Calculated properties

Formula; Space group; Functional; Elastic constant (C44) [GPa]; Elastic constant (C55) [GPa]; Elastic constant (C66) [GPa]
La3Ag3Zn8 intermetallic; Immm; r2SCAN; 33.1; 5.8; 40.3